Simulation summary

With DFT (r2SCAN), we obtain for Cs₃Cu₂F₉Rb (No. 164) a field gradient Vzz (Rb) of -5.21 ×10²¹ V/m², a field gradient's asymmetry (Rb) of 0.27, a quadrupole coupling size (Rb) of 16.8 MHz, a highest NQR line (Rb) of 8.51 MHz, a field gradient Vzz (Cu) of -13.4 ×10²¹ V/m² and a field gradient's asymmetry (Cu) of 0.05.